First-principles data

With DFT-r2SCAN, we obtain for La2Ir4SnGe3 (space group P-4m2) a g(EF) of 0.46 per eV per atom. Calculations on CaCu (space group Pnma, #62) with DFT-r2SCAN yield an unscreened intraband plasma energy of 4.50 eV, a lowest principal unscreened plasma frequency of 3.59 eV, a lowest bulk plasmon energy of 8.91 eV, a quasi-static Q_LSPR (−ε1/ε2) at 633 nm of 1.0, an absorptance averaged over the solar spectrum in the opaque limit of 31 % and a luminous transmittance T_lum for a 10 nm thin film of 44 %. With DFT-r2SCAN, we obtain for MgRh₅Ga₄ (space group P4/mmm, #123) an imaginary part of the interband dielectric function at 3 eV of 13 and an imaginary part of the interband dielectric function at 5 eV of 4.9. With DFT-r2SCAN, we obtain for sillenite-type Bi₁₂TiO₂₀ a number of electrons in occupied 6s states per Bi atom of 1.7, a band center ε_6s − E_VBM of occupied Bi states of -8.13 eV, a number of electrons in occupied 6p states per Bi atom of 1.4, a band center ε_6p − E_VBM of occupied Bi states of -3.36 eV, a number of electrons in occupied 3d states per Ti atom of 2.1 and a band center ε_3d − E_VBM of occupied Ti states of -2.53 eV. Calculations on FrVBr3 (space group P63/mmc) with r2SCAN+SOC yield an orbital moment of V for c-axis magnetisation of -0.006 Bohr magnetons and a local orbital moment on V for spin quantisation along the a axis of -0.004 Bohr magnetons. With DFT-PBEsol, we obtain for FeRh2In (space group R-3m) (+1% biaxial strain in the (0001) plane) (remark: not the ground state) a cell volume per atom of 14.8 Å³/atom. With DFT-r2SCAN, we obtain for Ta₂V₃Cr (space group R3̄m, #166) an elastic stiffness C11 of 330 GPa, an elastic stiffness C12 of 157 GPa, an elastic stiffness C13 of 177 GPa, an elastic stiffness C33 of 341 GPa, an elastic stiffness C44 of 89.9 GPa and an elastic stiffness C14 of 7.4 GPa. With DFT-r2SCAN, we obtain for NiSiTe (space group Pca21) (at 600 K) (remark: metallic, and in good metals electrons carry most of the heat; the lattice part leaves out scattering by electrons, so may be too high) a phononic part of the thermal conductivity of 4.2 W m-1 K-1, a phonon thermal conductivity of the isotopically pure crystal of 4.3 W m-1 K-1, a lattice thermal conductivity at a grain size of 100 nm of 3.0 W m-1 K-1, a lattice thermal diffusivity (D_lat) of 1.9 mm²/s, a CV of 2.29 MJ/(m³ K) and an anharmonic phonon linewidth as a percentage of phonon frequency (weighted by heat capacity) of 1.4. With r2SCAN+rVV10, we obtain for KLiGeCl₄ (space group P2₁/m, #11) a calculated minimum direct band gap of 3.58 eV. Calculations on La₃Ni₂Sn₄ (space group C2/m, #12) with DFT-r2SCAN yield a λ at the reflectance dip of 400 nm and a reflectance at the dip minimum of 44 %. Calculations on rhombohedral Ge₄As₂Te₇(0001) covered by orthorhombic LaOS(110) with r2SCAN+rVV10 with HSE06 band edges yield a valence band step from Ge₄As₂Te₇ to LaOS of 0.0310 eV and a conduction band step from Ge₄As₂Te₇ to LaOS of 2.38 eV. With PBEsol+SOC, we obtain for Cr₃Si (space group Fm3̄m, #225) (remark: doubtful) a magnetic moment per atom of 0.46 μB/atom. With DFT-r2SCAN, we obtain for Ca2PdAlO6 (space group P21/c) an average atomic basin volume of calcium from Bader analysis of 10.9 Å^3, an average atomic basin volume of palladium from Bader analysis of 10.3 Å^3, an average atomic basin volume of aluminum from Bader analysis of 3.2 Å^3 and an average atomic basin volume of oxygen from Bader analysis of 12.0 Å^3. Calculations on glassy Zr₀.₅Ta₀.₀₈W₀.₀₈N₀.₃₄ with DFT-r2SCAN (remark: a learned potential made the glass) yield a mass per unit volume of 8.346 g/cm³, an average CN of 10.2, an average bond length d_avg of 2.814 Å and an energy of formation of -0.970 eV/atom. Calculations on hole transport in CaMg₂P₂ (space group P3̄m1, #164) with HSE06+SOC yield a Seebeck coefficient S at T = 300 K and doping concentration 1e+18 cm⁻³ of 427 μV K⁻¹, a Seebeck coefficient S at T = 300 K and doping concentration 1e+19 cm⁻³ of 237 μV K⁻¹, a Seebeck coefficient S at T = 300 K and doping concentration 1e+20 cm⁻³ of 100 μV K⁻¹ and a Seebeck coefficient S at T = 300 K and doping concentration 1e+21 cm⁻³ of 47 μV K⁻¹. With DFT-HSE06, we obtain for Mg vacancy in Mg2B2O5 (space group P-1) (site 2i at 0.27 0.63 0.9) an ε(-/2-) − Ev of 1.57 eV and an Ec − ε(-/2-) of 5.61 eV. With r2SCAN shifted to the HSE06 gap, we obtain for Sr₃ZnPdO₆ (space group R3̄c, #167) a long-wavelength refractive index of 2.11, an optical dielectric constant of 4.44, a n at 589 nm of 2.18, a Δn(λ → ∞) of 0.100, a birefringence at a wavelength of 589 nm of 0.114 and an Abbe value of 21. With DFT-r2SCAN, we obtain for MnNi₅Pt₂ (space group Pbam, #55) a dNN(Ni–Pt) of 2.55 Å and a dNN(Mn–Ni) of 2.58 Å. With DFT-r2SCAN, we obtain for CsGa7 (space group R-3m) an electron-phonon coupling parameter λep of 0.59, a Σλ_ν/λ for the three lowest phonon branches (ν = 1–3) of 26 %, a superconducting Tc of 1.5 K, a superconducting Tc from anisotropic theory of 1.7 K, a Tc (McMillan) of 1.7 K and a Tc^AD of 1.8 K. Calculations on EuCdGeS₄ (space group Ama2, #40) with optB88-vdW yield an a-axis length of 10.181 Å, a length of lattice vector b of 10.104 Å and a unit cell dimension c of 6.501 Å. With DFT-HSE06, we obtain for BaAuF₆ (space group C2/m, #12) a size of the largest magnetic moment inside any gold atomic sphere of 0.39 Bohr magnetons and a size of the largest magnetic moment inside any fluorine atomic sphere of 0.22 Bohr magnetons. Calculations on BaCaO₄ (space group Cmme, #67) (superlattice with 2/2 periodicity) with OFR2 yield a CBM effective mass of 0.69 mₑ. Calculations on a neutral silver-on-calcium antisite (AgCa) (site 1 of 2) in Ca₂YAgSe₄ (space group P2/m, #10) (32 atoms/cell) with DFT-PBEsol yield an average outward relaxation of the first-neighbor shell around the defect of 0.004 Å and a largest atomic shift in the host crystal of 0.160 Å. Calculations on HfTiZr2O2 (space group P1) with HSE03 yield a cell volume per atom of 14.8 Å³/atom. With DFT-r2SCAN, we obtain for Ba₂Ag₂In (space group P4/mbm, #127) a ΔHf of -0.32 eV/atom. Calculations on Pt2NiGa (space group P4/mmm) (+2.25% shear strain between [001] and [100]) with SCAN+rVV10 yield a mean density of states in a window of roughly ±0.2 eV centred on EF of 0.401 states/eV per atom, an avg. Fermi velocity vF of 3.660 10⁵ m/s, an electron spin polarization in an energy window around EF of -49.26 % and a largest single-site spin moment (m_max) of 0.763 Bohr magnetons. Calculations on TiCo₅Ga₄ (space group P4/mmm, #123) with DFT-r2SCAN yield a number of electrons in occupied 3d states per Ti atom of 2.9, a centre of gravity of the occupied Ti 3d states with respect to the Fermi energy of -2.79 eV, a number of electrons in occupied 3d states per Co atom of 7.9, a centre of gravity of the occupied Co 3d states with respect to the Fermi energy of -2.12 eV, a number of electrons in occupied 4s states per Ga atom of 1.1 and a centre of gravity of the occupied Ga 4s states with respect to the Fermi energy of -7.75 eV. With DFT-r2SCAN, we obtain for Zr₄CAs₂N (space group P3̄m1, #164) a R at λ = 450 nm of 44 %, a R at λ = 550 nm of 44 %, a R at λ = 633 nm of 48 % and a R at λ = 650 nm of 48 %. Calculations on Nb₁₂MoO₃₃ (space group P1, #1) with DFT-r2SCAN yield a powder SHG coefficient of 0.61 pm/V, a largest nonlinear optical coefficient d with fundamental and second harmonic polarised in the same direction of 0.88 pm/V and a Miller's rule coefficient Δ of 0.009 pm/V. Calculations on Li₂Hg₂IrO₆ (space group C2/m, #12) with DFT-r2SCAN yield a magnetization of 0.084 T. Calculations on a neutral hafnium-on-zirconium antisite (HfZr) in Hf₄ZrC₄N (space group R3m, #160) (40-atom supercell, elemental reference states) with DFT-r2SCAN yield a formation energy of -0.07 eV. With DFT-r2SCAN, we obtain for SrAu₂Si₂ (space group P4/nmm, #129) a bandwidth of hyperbolic dispersion of 0.00 eV and a mean imaginary dielectric constant ε₂ due to interband transitions at wavelengths of 800 to 2500 nm of 25.